First-principles data

AgAlSi3O8 in P-1 was studied in r2SCAN, where its phonon-induced slope of E_g(T) at 300 K without thermal expansion equals -1.40 meV/K, its electron-phonon zero-point renormalization of the band gap (fixed lattice) equals -769 meV and its vibrational correction to the static bandgap at 300 K without lattice expansion equals -1068 meV. Within r2SCAN, Zn3CdTe4 in P-43m is found to have a dE_g/dT due to thermal expansion at 300 K of -0.11 meV/K, a thermal-expansion term of the zero-point band-gap renormalisation of -16 meV and a band gap shift at 300 K due to zero-point and thermal lattice expansion of -38 meV. Within r2SCAN, rhombohedral BiAlO3 in R3c is found to have a phonon-induced slope of E_g(T) at 300 K without thermal expansion of -0.67 meV/K, an electron-phonon zero-point renormalization of the band gap (fixed lattice) of -388 meV and a vibrational correction to the static bandgap at 300 K without lattice expansion of -507 meV. Within r2SCAN, CuY3GeSe7 in P63 is found to have a phonon-induced slope of E_g(T) at 300 K without thermal expansion of -0.62 meV/K, an electron-phonon zero-point renormalization of the band gap (fixed lattice) of -102 meV and a vibrational correction to the static bandgap at 300 K without lattice expansion of -233 meV.